{"formula": "In₆P₅As", "sg": "#8", "xc": "MACE-MPA-0+D3(BJ) (machine-learned potential)", "cell volume [Å³]": 632.2, "number of formula units Z": 2}